Simulation summary

DFT-r2SCAN run on strontium cadmium germanide (Sr3Cd8Ge4) (space group I4/mmm, #139) finished: cell volume V = 732.9 Å³, number of formula units Z = 2
DFT-r2SCAN run on CsAgCl2 (space group C2/c) finished: unit cell volume (Z = 4) = 519.5 Å³